Compound & Symmetry & Theory & Result \\
\hline
Rb$_{5}$NaH$_{6}$ & P$\bar{6}$2m & optB88-vdW & volume of the conventional unit cell (12 atoms) 268.3 Å³ \\
baddeleyite-type TiO2 & P21/c & GGA-PBEsol & unit-cell volume (Z = 4) 115.0 Å³ \\